With DFT (r2SCAN), we obtain for the (110) surface of ZrNi2 [Fd-3m] (ending in half a plane of Ni over ZrNi) an outward relaxation of surface Ni atoms relative to the slab center of -0.26 Å.
Calculations on ZrAs2O6F2 [P-3m1, No. 164] (under 8 GPa pressure) with GW (G₀W₀@HSE06) yield a computed direct band gap of 6.953 eV.
With DFT (r2SCAN), we obtain for GaRhTa [P63/mmc, No. 194] a bulk resistivity times mean free path along the axis where the product is largest of 14.7 ×10⁻¹⁶ Ω m².
With r2SCAN+U, we obtain for UFeBa2O6 [Fm-3m, No. 225] a one-dimensional r.m.s. amplitude of vibration of barium atoms at 298 K of 0.084 Å, a one-dimensional r.m.s. amplitude of vibration of iron atoms at 298 K of 0.062 Å, a one-dimensional r.m.s. amplitude of vibration of uranium atoms at 298 K of 0.053 Å and a one-dimensional r.m.s. amplitude of vibration of oxygen atoms at 298 K of 0.098 Å.
With DFT (r2SCAN), we obtain for AlMnZnS4 [Imma, No. 74] a volume magnetization μ0M of 0.37 T and a spin polarization of the density of states at the Fermi level of 100 %.
With hybrid DFT (HSE06), we obtain for WBa2O5 (001) [Pnma, No. 62] (outermost layer Ba, subsurface O, from the bulk band edges) a conduction band minimum below the vacuum level of 0.4 eV.
With DFT (r2SCAN), we obtain for scheelite-type ZnCaF4 a shear modulus of 18 GPa and a Young's modulus (Y) of 51 GPa.
With r2SCAN+rVV10, we obtain for Pm-3m Ti3AlN(110) on R-3m RbErS2(10-14) a smallest cross-interface atomic separation of 2.43 Å and an interfacial dipole shift of 0.764 eV.